Simulation summary

At the DFT (r2SCAN) level, La₂MnIrN₄ (space group Pnma) shows a cell volume (32 atoms) of 460.8 Å³.
At the hybrid DFT (HSE06) level, Al₂O₃ (space group R3m) shows a cell volume (hexagonal axes) of 135.1 Å³ and a number of formula units Z of 3.
At the r2SCAN+rVV10 level, TiS3 (space group P21/m) shows a cell volume of 148.6 Å³ and a number of atoms in the cell of 8.
According to rVV10, C10H2F2O2S2 (space group C2/c) has a cell volume (Z = 8) of 1846 Å³.
At the hybrid DFT (HSE06) level, In₄SnO₈ (space group C2/m) shows a cell volume (Z = 2) of 374.5 Å³.
At the WC level, KMg4AsO3 (space group P-6m2) shows a cell volume of 160.9 Å³, a number of formula units Z of 1 and a volume per atom of 17.88 Å³.
According to r2SCAN+U, V₂Si₂O₇ (space group P-1) has a cell volume of 118.8 Å³ and a number of atoms in the cell of 11.
At the r2SCAN+rVV10 level, NaGaI4 (space group Pc) shows a cell volume of 493.4 Å³, a number of atoms in the cell of 12 and a volume per atom of 41.12 Å³.
According to DFT (r2SCAN), HfZrTa₄Mo₂C₆ (space group Pm) has a cell volume (14 atoms) of 174.1 Å³ and a volume per atom of 12.44 Å³.
At the DFT (PBEsol) level, Ge2SiC (space group R3m) shows a cell volume (hexagonal axes, 12 atoms) of 187.1 Å³.
At the hybrid DFT (HSE06) level, TaGe₂ (space group Fddd) shows a cell volume of 387.2 Å³ and a number of atoms in the cell of 24.
According to DFT (PBEsol), Sc2Zn5Pb (space group Amm2) has a cell volume of 281.6 Å³, a number of formula units Z of 2 and a volume per atom of 17.60 Å³.
According to r2SCAN+U, K2Mn7Fe4O20(OH)2 (space group P1) has a cell volume (Z = 1) of 378.5 Å³.
At the hybrid DFT (HSE06) level, YVOSe₂ (space group C2/m) shows a cell volume (Z = 4) of 358.7 Å³.
At the HISS level, InGa₃P₃Sb (space group R3m) shows a cell volume (hexagonal axes) of 558.5 Å³ and a number of formula units Z of 3.
According to DFT (r2SCAN), Hf₅Sb₃ (space group I4/mcm) has a cell volume (32 atoms) of 687.4 Å³.